With SevenNet-0 (machine-learned potential), we obtain for Sr$_3$PdP$_4$ in Immm a unit cell volume of 397.9 Å³ and a number of atoms in the cell of 16.
With r2SCAN meta-GGA, we obtain for Ta2WC3 in Immm a unit cell volume of 130.2 Å³ and a number of formula units Z of 2.
With PET-OMat-S (machine-learned potential), we obtain for Co$_3$IrAlGa$_3$ in Pmmm a unit cell volume (8 atoms) of 100.5 Å³ and a volume per atom of 12.56 Å³.
Calculations on PrOs$_2$Si$_2$ in I4/mmm with DFT (PBE) yield a unit cell volume of 177.3 Å³ and a number of atoms in the cell of 10.
Calculations on rock-salt yttrium monotelluride with r2SCAN meta-GGA yield a unit cell volume of 234.3 Å³ and a number of formula units Z of 4.
Calculations on Ti$_2$RhPtGa$_2$ in P$\bar{6}$m2 with r2SCAN meta-GGA yield a unit cell volume (6 atoms) of 89.76 Å³ and a volume per atom of 14.96 Å³.
With MACE-MPA-0 (machine-learned potential), we obtain for Sc$_3$SbSe$_2$ in C2/c a unit cell volume (Z = 4) of 531.6 Å³.
Calculations on BaY2Ag3 in P4/mmm with r2SCAN+SOC yield a unit cell volume (Z = 1) of 159.7 Å³ and a volume per atom of 26.62 Å³.
Calculations on LaBiAl2O6 in R3 with r2SCAN meta-GGA yield a unit cell volume (hexagonal axes, Z = 3) of 328.5 Å³.
Calculations on Cu$_8$SiS$_6$ in Pmn2$_1$ with r2SCANh yield a unit cell volume of 465.0 Å³ and a number of atoms in the cell of 30.
Calculations on CaTi$_3$N in P4/mmm with r2SCAN meta-GGA yield a unit cell volume (Z = 1) of 83.00 Å³.
With LAK, we obtain for rutile titania a unit cell volume of 63.66 Å³, a number of atoms in the cell of 6 and a volume per atom of 10.61 Å³.